Crystal, Symmetry, System, Theory, Sn isomer shift δ (vs. CaSnO₃ or SnO₂) [mm/s], ΔEQ(Sn) [mm/s], Electric field gradient (EFG) Vzz at tin nuclei [×10²¹ V/m²], (Vxx − Vyy)/Vzz at the Sn site
Ba2Cu4SnGe3, P-4m2, 119Sn Mössbauer spectrum, r2SCAN, 2.07, 1.67, -20.2, 0.00
In2CrSnBr6, P-1, 119Sn Mössbauer spectrum, r2SCAN+rVV10, 3.84, 0.91, -9.92, 0.83